r2SCAN gives YTiB₄ (yttrium titanium boride) (space group Pmma, No. 51) (superlattice with a 2 + 2 repeat) an electrical resistivity at 300 K of 22.1 micro-ohm cm. r2SCAN gives SrSc(PO₄)₂ (space group C2/m, No. 12) a resistivity–mean free path product along the worst axis of 167 ×10⁻¹⁶ Ω m² and a current spin polarisation P of -99 %. r2SCAN gives the Y-Pd-Au compound Y₅Pd₂Au (space group I4/mcm, No. 140) a total spin magnetization with SOC of 0.58 μB per formula unit. diffusion Monte Carlo on cohesion (with LDA's fixed nodes) gives Ba₄N₂HBr (space group R-3m, No. 166) a cohesive energy E_coh from diffusion quantum Monte Carlo of 3.71 eV atom⁻¹.